formula, symmetry, case, functional, electron valley factor
SnSi, F-43m, carriers: electrons, "PBEsol, with HSE06's band energies", 12.1